DFT results

formula; space group; system; method; remark; result
F-43m AlAs(110) on P-3m1 SrZn2As2(10-11); -; -; r2SCAN+rVV10; -; "work of separation 0.51 J/m²; shortest distance across 2.48 Å; interface dipole 1.19 eV"
tetragonal Ca₅SbP₂; #140; -; r2SCAN+rVV10 shifted to the HSE06 gap; -; "refractive index at long wavelengths 3.10; electronic permittivity 9.59; refractive index at 589 nm 3.26"
monoclinic Cs₂KAg₃O₆; #12; -; r²SCAN; -; formation energy -0.73 eV/atom
monoclinic Zr₃C₂N; #15; -; r²SCAN; -; volume 12.7 Å³/atom
rhombohedral MgCdTe₂; #160; under uniaxial strain of -3% in the [0001] direction; HSE06; -; mean transverse strain 0.858 %
orthorhombic Ba₂ZnBi₂; #72; Hᵢ, in the growth regime where the defect forms most readily; r2SCAN+rVV10 with HSE06 band edges; further charges may be stable; formation energy with Fermi level in mid gap 1.13 eV
Ir(001)/corundum-structured Al₂O₃(011̄2) stack; -; -; r2SCAN+rVV10; this method failed a lab check: a work of adhesion's change between two substrates; "work of separation 1.91 J/m²; work of adhesion (at most twice the metal's surface energy) 1.91 J/m²; contact angle 118 degrees"
monoclinic CsLiSrI₄; #11; -; r2SCAN+rVV10; -; "field gradient Vzz (Cs) -4.18 ×10²¹ V/m²; field gradient's asymmetry (Cs) 0.16; quadrupole coupling size (Cs) 0.347 MHz; highest NQR line (Cs) 0.074 MHz; field gradient Vzz (Li) -0.023 ×10²¹ V/m²; field gradient's asymmetry (Li) 0.34"
tetragonal Pd₅ZnSe; #123; -; HSE06+SOC; -; "undoped carriers of each sign (300 K) 1.2e+21 per cm³; undoped carriers of each sign (600 K) 1.3e+21 per cm³; undoped carriers of each sign (900 K) 1.4e+21 per cm³"
Cu2Zn3(SO4)2(OH)6·4H2O; P-1; -; r²SCAN; -; volume 9.2 Å³/atom
monoclinic Pd₂GeO₆; #12; calculated at 600 K; r2SCAN+rVV10; -; "frequency below which heat is carried in 100 nm grains (50%) 130 cm-1; frequency below which heat is carried in 100 nm grains (90%) 261 cm-1"
monoclinic ScB₃O₆; #5; hole-type charge carriers; r2SCAN+SOC; -; "Seebeck coefficient at 900 K (doping 1e+18 per cm³) 746 μV/K; Seebeck coefficient at 900 K (doping 1e+19 per cm³) 547 μV/K; Seebeck coefficient at 900 K (doping 1e+20 per cm³) 350 μV/K; Seebeck coefficient at 900 K (doping 1e+21 per cm³) 159 μV/K"